Within r²SCAN+rVV10, Hg2AsF6 (C2/m) is found to have a nearest neighbours (As–F) of 1.74 Å and a nearest neighbours (Hg–Hg) of 2.68 Å.